DFT results

Sr2Ca3Au2 (space group C2/m) | r²SCAN | volume: 34.7 Å3/atom
monoclinic Si(PO$_4$)(OH) (space group P2$_1$/c, monoclinic) | r²SCAN+rVV10 | volume: 8.7 Å3/atom
trigonal In$_3$AlAs$_2$Sb$_2$ (space group P3m1, trigonal) | PET-OMAD-S (machine-learned potential) | volume: 29.9 Å3/atom
orthorhombic Cr$_2$Te$_2$S (space group Pbcn, orthorhombic) | r²SCAN+rVV10 | volume: 21.6 Å3/atom
Cd5Hg3S8 (space group P3m1), +0.8% biaxial strain in the (11-20) plane | r²SCAN | volume: 25.9 Å3/atom
triclinic Cu$_{13}$O$_7$ (space group P-1, triclinic) | r²SCAN+U | volume: 12.7 Å3/atom
orthorhombic SrMg$_5$Sn$_2$ (space group Immm, orthorhombic) | r²SCAN | volume: 26.5 Å3/atom
MnRu2Se5 (space group Cmc21) | r²SCAN+rVV10 | volume: 18.5 Å3/atom